{"formula": "NiPdAs", "sg": "P-62m", "xc": "r²SCAN", "net magnetisation per formula unit [Bohr magnetons]": 0.00}